First-principles data

Calculations on interstitial Li in PdSeO3 in P21/m with DD-RSH-CAM yield a transition level above valence band (+1/0) of 3.50 eV and a transition level below conduction band (+1/0) of 0.99 eV.